Calculated properties

formula	symmetry	system	functional	result
cubic O8 Si1 Sn6	F-43m	under 7.5 GPa pressure	HISS	lowest zone-center optical phonon frequency (negative if imaginary) -102.1 cm-1
rhombohedral Cl6 Tl1 Y1	R-3	-	HSE	calculated E_g 3.25 eV